At the r2SCAN level, Y2S2Se in Immm shows a unit cell volume of 276.7 Å³, a number of formula units Z of 2 and a volume per atom of 27.67 Å³.
According to LDA, orthorhombic MgSiO2I2 in Pmm2 has a cell volume (Z = 1) of 110.1 Å³.
At the r2SCAN level, monoclinic ordered BaIn1.5Ga0.5 in Cm shows a unit-cell volume (12 atoms) of 371.5 Å³ and a volume per atom of 30.96 Å³.
At the rev-vdW-DF2 level, trigonal W3MoS2Se6 in P3m1 shows a cell volume of 243.1 Å³ and a number of formula units Z of 1.
According to SevenNet-0 (machine-learned potential), rhombohedral BaYbB2O6 in R-3 has a volume of the conventional unit cell (hexagonal axes) of 452.5 Å³, a number of atoms in the cell of 30 and a volume per atom of 15.08 Å³.
At the PBE level, Ga2AlAs3 in Cc shows a unit cell volume of 572.3 Å³ and a number of formula units Z of 4.
According to HSE06, K2AgNbO4 in I-4 has a conventional cell volume (16 atoms) of 314.6 Å³.
According to LDA, hexagonal LaTe in P63mc (remark: doubtful: it relaxed to a cell whose proportions differ from the given one's by over 8%) has a cell volume V of 159.3 Å³ and a number of formula units Z of 2.
According to vdW-DF-C09, Y4AgAuZn2 in Pmm2 has a unit cell volume (8 atoms) of 174.3 Å³.
At the r2SCAN level, cubic Sr4Ga6O12S in I-43m shows a cell volume V (Z = 2) of 860.8 Å³.
At the TM level, orthorhombic BaAlGaPo4 in I222 shows a volume of the conventional unit cell of 510.1 Å³, a number of formula units Z of 2 and a volume per atom of 36.43 Å³.
According to r2SCAN, ScO(OH) in Pmn21 has a unit cell volume (Z = 2) of 75.84 Å³.